Simulation summary

ZrHfSr2P4 (space group Imma) | MACE-MPA-0 (machine-learned potential) | VRH shear modulus G 48.53 GPa | E_Hill 120.8 GPa | highest zone-center phonon frequency of the computed cell 318.1 1/cm | E − E(P2/m order, 46% unlike pairs) 154.0 meV atom⁻¹ | Poisson's ratio νH in the Hill approximation 0.244 | longitudinal wave velocity of the polycrystalline aggregate 5.286 km/s
Lu6Ge4O17 (space group P2/c) | r²SCAN shifted to the HSE06 gap | direct absorption onset at α = 1 μm⁻¹ 5.80 eV | calculated absorption onset energy minus bandgap 0.42 eV | direct absorption onset at α = 10 μm⁻¹ 6.83 eV | 589 nm absorption coefficient due to k-conserving transitions 0.00 per μm | ideal solar cell efficiency η (thickness L = 0.5 μm, direct absorption) 0.0 %
Ti4C2SbS (space group P-6m2) | r2SCAN | reflectivity for light of wavelength 450 nm 38 % | reflectivity for light of wavelength 550 nm 52 % | reflectivity for light of wavelength 633 nm 56 % | reflectivity for light of wavelength 650 nm 56 %
Ta2Si (space group I4/mcm) | r2SCAN | Vzz(Ta) 10.7 ×10²¹ V/m² | EFG asymmetry (Ta) 0.05 | Ta quadrupolar coupling constant CQ (absolute value) 819 MHz | frequency of the uppermost Ta NQR line 175 MHz | Vzz(Si) 4.05 ×10²¹ V/m² | EFG asymmetry (Si) 0.00
Pm2(CN2)S2 (space group C2/m) | r2SCAN | atomic volume 18.8 Å3/atom
double perovskite ScBa2SbO6 | r2SCAN | C11 280 GPa | C12 90.5 GPa | C44 105 GPa
TaBiNa6O8 (space group P2) | HSE06 | heat of formation -1.84 eV/atom
PdRhCo4 (space group F-43m) | r2SCAN | cobalt 3d density of states at the Fermi energy per eV per cobalt atom 0.90 | rhodium 4d density of states at the Fermi energy per eV per rhodium atom 0.76 | palladium 4d density of states at the Fermi energy per eV per palladium atom 0.48
Cd4S2TeSe (space group I-4) | Stillinger-Weber (force field) | VRH shear modulus G 31.74 GPa | E_Hill 79.63 GPa | highest zone-center phonon frequency of the computed cell 360.6 1/cm | energy of mixing ΔE_mix (reference states: Cd2SSe and Cd2STe, both in space group I-42d) 6.417 meV atom⁻¹ | Poisson's ratio νH in the Hill approximation 0.254 | longitudinal wave velocity of the polycrystalline aggregate 4.221 km/s
GaZnON (space group Pca21), holes | r²SCAN with spin–orbit coupling | Seebeck coefficient (1e+18 cm⁻³ doping, 600 K) 700 μV/K | Seebeck coefficient (1e+19 cm⁻³ doping, 600 K) 502 μV/K | Seebeck coefficient (1e+20 cm⁻³ doping, 600 K) 306 μV/K | Seebeck coefficient (1e+21 cm⁻³ doping, 600 K) 132 μV/K
SbSeCl (space group Pnma) | r²SCAN+rVV10 | energy separation between the two highest valence bands 0.00 eV
SnGaHf4C2 (space group P-6m2) | r2SCAN | Drude plasma frequency 4.28 eV | rms Fermi velocity ⟨v_F²⟩^(1/2) 6.96 ×10⁵ m/s | interconnect figure of merit ρλ 18.9 ×10⁻¹⁶ Ω m² | lowest free-carrier plasma energy 3.24 eV | ωp,max 4.71 eV | resistivity scaling figure of merit ρλ for the best axis 16.2 ×10⁻¹⁶ Ω m²
Rb3SiTe3 (space group C2/m) | r2SCAN | heat of formation -0.99 eV/atom
LaLiNBr (space group R3m) | r²SCAN0 | calculated VBM–CBM gap 4.15 eV
Y6O10 (space group C2/m) | r2SCAN | atomic volume 13.5 Å3/atom
RuTa2Si2 (space group P4/mbm) | r2SCAN | Ta 5d orbital occupancy per atom 4.1 | tantalum 5d band centre (filled states only, Fermi level at zero) -3.01 eV | Ru 4d orbital occupancy per atom 7.5 | ruthenium 4d band centre (filled states only, Fermi level at zero) -3.19 eV | Si 3p orbital occupancy per atom 2.8 | silicon 3p band centre (filled states only, Fermi level at zero) -4.67 eV
Hf2ZnN (space group Cmcm), (021) surface | r2SCAN | work function 3.90 eV
Ti4PaLi3O12 (space group Im-3) | r2SCAN | heat of formation -3.15 eV/atom
CaF2-type platinum dialuminide | r2SCAN | platinum 5d density of states at the Fermi energy per eV per platinum atom 0.18 | aluminum 3p density of states at the Fermi energy per eV per aluminum atom 0.38
TiCrF6 (space group P-1) | r²SCAN+U | percentage change in lattice constant a for a volume change of 1% 0.53 | axial strain εb (%) at a volume strain of 1% 0.54 | percent c-axis strain at 1% volumetric strain 0.10
Cu2SiTe3 (space group Cc) | Boltzmann equation in r²SCAN+rVV10 | κph anisotropy ratio (max/min, 300 K, r2SCAN-BTE) 1.07 | lowest directional κL at 300 K (r2SCAN, phonon BTE) 6.78 W/m·K | mean relative phonon linewidth at 300 K (dispersion-corrected r2SCAN) 1.2 % | κl,avg (300 K, phonon BTE, r2SCAN) 6.99 W/m·K
Sc2GeSe2 (space group P4/nmm), spin-orbit: if heavy | r2SCAN | electrical resistivity of a square nanowire 8 nm wide at 300 K (r2SCAN, with any SOC correction) 39.4 μΩ cm
UCsOBr4 (space group C2/m) | r²SCAN+rVV10 | mean Bader atomic volume of cesium 36.7 Å³ | mean Bader atomic volume of uranium 17.7 Å³ | mean Bader atomic volume of oxygen 16.2 Å³ | mean Bader atomic volume of bromine 38.1 Å³
C6H13NO3 (space group P-1) | r²SCAN+rVV10 | mean Bader atomic volume of carbon 7.6 Å³ | mean Bader atomic volume of hydrogen 5.7 Å³ | mean Bader atomic volume of oxygen 16.0 Å³ | mean Bader atomic volume of nitrogen 11.0 Å³